| formula | space group | theory | shortest distance from Al to its first shell of neighbours [Å] | longest distance from Al to its first shell of neighbours [Å] |
|---|---|---|---|---|
| ordered In0.6Al0.2Ga0.2P0.4As0.6 | Pm | HSE06 | 2.443 | 2.505 |